Task: estimate the DFT (PBEsol) result for a neutral Al antisite on the Ni site (Al_Ni) (next to 8 Al, 1 Ni and 5 Rh) in Al₂NiRh (P4/mmm) (24-atom supercell, referenced to the pure elements).
Answer: formation energy 1.5 eV

Task: estimate the DFT (PBEsol) result for a neutral As vacancy (V_As) (next to 6 In) in AlIn₂As₃ (P3̄m1) (24-atom supercell, referenced to the pure elements).
Answer: formation energy 0.4 eV

Task: estimate the DFT (r2SCAN) result for a neutral Mn vacancy (V_Mn) in MnSe (P6₃mc) (Mn-rich).
Answer: formation energy 3.6 eV

Task: estimate the hybrid DFT (HSE06) result for a neutral Ba vacancy (V_Ba) in Ga₄Zn₃PdBa₂ (P4̄m2) (30-atom supercell, referenced to the pure elements) (remark: doubtful: it includes the strain energy of another functional's geometry).
Answer: formation energy 3.2 eV

Q: What does DFT (PBEsol) give for a neutral Al antisite on the Ir site (Al_Ir) in Al₈Ir₂Mo (Immm) (44-atom supercell, referenced to the pure elements)?
A: The formation energy is 4.1 eV.

Q: What does DFT (r2SCAN) give for a neutral P interstitial in SrRh2P2 (I4/mmm) (25-atom cell, from the pure elements)?
A: The formation energy is 1.1 eV.

Task: estimate the DFT (r2SCAN) result for a neutral Sn vacancy (V_Sn) in Sn₂CuZr (P4/nmm) (Wyckoff position 2b (0.75, 0.25, 0.5), in the Sn-rich limit).
Answer: formation energy 0.9 eV

Task: estimate the DFT (PBEsol) result for a neutral As-on-Cu antisite in UCu2As2 (P-3m1) (30-atom cell, from the pure elements).
Answer: formation energy 1.5 eV

Task: estimate the hybrid DFT (HSE06) result for a neutral Ag-on-Te antisite in Sc6AgTe2 (P-62m) (27-atom cell, from the pure elements) (remark: doubtful: it includes the strain energy of another functional's geometry).
Answer: formation energy 2.8 eV

Task: estimate the N12 result for a neutral Sr vacancy (V_Sr) (10-fold site) in Cr₂Sr₃O₈ (C2) (26-atom supercell, referenced to the pure elements) (remark: doubtful: it includes the strain energy of another functional's geometry).
Answer: formation energy 4.4 eV

Task: estimate the DFT (PBEsol) result for a neutral Zn vacancy (V_Zn) (site 2 of 2) in GaZn₂Ir₄Mg (P4/mmm) (32-atom supercell, referenced to the pure elements).
Answer: formation energy 3.5 eV

Q: What does DFT (r2SCAN) give for a neutral Cu vacancy (V_Cu) in stannite GaZn₂CuS₄ (Cu-rich)?
A: The formation energy is 0.9 eV.

Task: estimate the DFT (r2SCAN) result for a neutral Cu vacancy (V_Cu) in eta2-AlCu (C2/m) (Wyckoff 4i, x = 0.11, y = 0, z = 0.45, copper-rich growth).
Answer: formation energy 0.9 eV

Task: estimate the SCAN result for a neutral Ga antisite on the Sb site (Ga_Sb) (site 5 of 6) in AlGa₄InSb₆ (Pm) (24-atom supercell, referenced to the pure elements) (remark: doubtful: it includes the strain energy of another functional's geometry).
Answer: formation energy 1.1 eV

Q: What does rev-vdW-DF2 give for a neutral S vacancy (V_S) (site 2 of 2) in Mo₂S₂SeTe (P3m1) (24-atom supercell, referenced to the pure elements)?
A: The formation energy is 3.6 eV.

Q: What does hybrid DFT (HSE06) give for a neutral Zr vacancy (V_Zr) in InNiZrLi (F4̄3m) (32-atom supercell, referenced to the pure elements) (remark: doubtful: it includes the strain energy of another functional's geometry)?
A: The formation energy is 2.1 eV.

Task: estimate the PET-OMat-S+D3(BJ) (machine-learned potential) result for a neutral Sc antisite on the Ir site (Sc_Ir) (site 1 of 2) in GaIr₄Sc₅ (P4/mmm) (40-atom supercell, referenced to the pure elements).
Answer: formation energy 2.5 eV

Q: What does PET-MAD-S 1.6 (machine-learned potential) give for a neutral Al vacancy (4-fold site) in Ga3AlN2P2 (P1) (32-atom cell, from the pure elements)?
A: The formation energy is 2.6 eV.

Q: What does DFT (r2SCAN) give for a neutral Ti vacancy in TiWCoPt (Pmmm) (32-atom cell, from the pure elements)?
A: The formation energy is 3.4 eV.

Q: What does r2SCAN+rVV10 give for a neutral Nb vacancy (V_Nb) in NbOBr₂ (C2) (Nb-rich)?
A: The formation energy is 5.0 eV.

Task: estimate the optB88-vdW result for a neutral Se vacancy (V_Se) (site 1 of 4) in Mo₂WNbSe₈ (Imm2) (24-atom supercell, referenced to the pure elements) (remark: doubtful: it includes the strain energy of another functional's geometry).
Answer: formation energy 2.3 eV

Task: estimate the hybrid DFT (HSE06) result for neutral interstitial Cu (Cuᵢ) in CuCa₂SrF₈ (P1̄) (36-atom supercell, referenced to the pure elements) (remark: doubtful: it includes the strain energy of another functional's geometry).
Answer: formation energy 2.6 eV

Q: What does hybrid DFT (HSE06) give for a neutral Y antisite on the Zn site (Y_Zn) in ZnIrY (Cmcm) (36-atom supercell, referenced to the pure elements) (remark: doubtful: it includes the strain energy of another functional's geometry)?
A: The formation energy is 0.5 eV.

Task: estimate the OFR2 result for a neutral Cs antisite on the Rb site (Cs_Rb) in PtRbCsC₂ (P3m1) (30-atom supercell, referenced to the pure elements) (remark: doubtful: it includes the strain energy of another functional's geometry).
Answer: formation energy -0.1 eV